Simulation summary

ScPdCuSi$_2$ (space group No. 119) / DFT-r2SCAN / absorption of a small sphere in water (400 to 700 nm): 18 μm²/μm³ / absorption of a small sphere in water (700 to 1350 nm): 7.1 μm²/μm³
ScHfZnGa (space group No. 216) / DFT-r2SCAN / absorption of a small sphere in water (400 to 700 nm): 14 μm²/μm³ / absorption of a small sphere in water (700 to 1350 nm): 3.8 μm²/μm³
Mg$_4$PdAg$_2$Au (space group No. 166) / DFT-r2SCAN / absorption of a small sphere in water (400 to 700 nm): 17 μm²/μm³ / absorption of a small sphere in water (700 to 1350 nm): 2.2 μm²/μm³
Y2ZnSnGe (space group Pmmn) / DFT-r2SCAN / absorption of a small sphere in water (400 to 700 nm): 17 μm²/μm³ / absorption of a small sphere in water (700 to 1350 nm): 4.8 μm²/μm³
Ca$_3$PtIn$_5$ (space group No. 189) / DFT-r2SCAN / absorption of a small sphere in water (400 to 700 nm): 19 μm²/μm³ / absorption of a small sphere in water (700 to 1350 nm): 4.0 μm²/μm³
spinel CuRh$_2$S$_4$ (space group No. 227) / DFT-r2SCAN / absorption of a small sphere in water (400 to 700 nm): 11 μm²/μm³ / absorption of a small sphere in water (700 to 1350 nm): 3.5 μm²/μm³
BaPtZn3 (space group Imma) / DFT-r2SCAN / absorption of a small sphere in water (400 to 700 nm): 20 μm²/μm³ / absorption of a small sphere in water (700 to 1350 nm): 8.8 μm²/μm³
NbNi$_2$B$_2$ (space group No. 36) / DFT-r2SCAN / absorption of a small sphere in water (400 to 700 nm): 14 μm²/μm³ / absorption of a small sphere in water (700 to 1350 nm): 4.3 μm²/μm³
CaYAl (space group No. 194) / DFT-r2SCAN / absorption of a small sphere in water (400 to 700 nm): 22 μm²/μm³ / absorption of a small sphere in water (700 to 1350 nm): 4.8 μm²/μm³
Ca$_3$Pd$_2$P$_3$ (space group No. 63) / DFT-r2SCAN / absorption of a small sphere in water (400 to 700 nm): 12 μm²/μm³ / absorption of a small sphere in water (700 to 1350 nm): 7.2 μm²/μm³
NbPt$_2$Cu (space group No. 139) / DFT-r2SCAN / absorption of a small sphere in water (400 to 700 nm): 7.5 μm²/μm³ / absorption of a small sphere in water (700 to 1350 nm): 4.2 μm²/μm³
Sc$_2$VInC (space group No. 123) / DFT-r2SCAN / absorption of a small sphere in water (400 to 700 nm): 13 μm²/μm³ / absorption of a small sphere in water (700 to 1350 nm): 4.2 μm²/μm³
Cl5 La4 Ru1 (space group C2/m) / r2SCAN+rVV10 / absorption of a small sphere in water (400 to 700 nm): 7.9 μm²/μm³ / absorption of a small sphere in water (700 to 1350 nm): 5.3 μm²/μm³
La$_3$Cu$_4$Si$_4$ (space group No. 71) / DFT-r2SCAN / absorption of a small sphere in water (400 to 700 nm): 16 μm²/μm³ / absorption of a small sphere in water (700 to 1350 nm): 7.1 μm²/μm³
CaCoSi$_3$ (space group No. 65) / DFT-r2SCAN / absorption of a small sphere in water (400 to 700 nm): 15 μm²/μm³ / absorption of a small sphere in water (700 to 1350 nm): 9.3 μm²/μm³
Np$_2$N$_3$ (space group No. 206) / DFT-r2SCAN / absorption of a small sphere in water (400 to 700 nm): 10 μm²/μm³ / absorption of a small sphere in water (700 to 1350 nm): 7.5 μm²/μm³
Sr$_2$CuAsN (space group No. 11) / DFT-r2SCAN / absorption of a small sphere in water (400 to 700 nm): 15 μm²/μm³ / absorption of a small sphere in water (700 to 1350 nm): 5.4 μm²/μm³
YTi2Ir3 (space group P4/mmm) / DFT-r2SCAN / absorption of a small sphere in water (400 to 700 nm): 9.7 μm²/μm³ / absorption of a small sphere in water (700 to 1350 nm): 3.3 μm²/μm³
Hf6Ge2B (space group P-62m) / DFT-r2SCAN / absorption of a small sphere in water (400 to 700 nm): 15 μm²/μm³ / absorption of a small sphere in water (700 to 1350 nm): 4.2 μm²/μm³
CaYCuSi$_3$ (space group No. 69) / DFT-r2SCAN / absorption of a small sphere in water (400 to 700 nm): 14 μm²/μm³ / absorption of a small sphere in water (700 to 1350 nm): 5.8 μm²/μm³
RhCu$_3$Al$_4$ (space group No. 123) / DFT-r2SCAN / absorption of a small sphere in water (400 to 700 nm): 13 μm²/μm³ / absorption of a small sphere in water (700 to 1350 nm): 3.4 μm²/μm³
Ba$_2$Pd$_2$Sn (space group No. 43) / DFT-r2SCAN / absorption of a small sphere in water (400 to 700 nm): 23 μm²/μm³ / absorption of a small sphere in water (700 to 1350 nm): 4.0 μm²/μm³
Sc$_4$PtAgAu$_2$ (space group No. 166) / DFT-r2SCAN / absorption of a small sphere in water (400 to 700 nm): 28 μm²/μm³ / absorption of a small sphere in water (700 to 1350 nm): 7.2 μm²/μm³
LiZrP (space group No. 139) / DFT-r2SCAN / absorption of a small sphere in water (400 to 700 nm): 20 μm²/μm³ / absorption of a small sphere in water (700 to 1350 nm): 5.9 μm²/μm³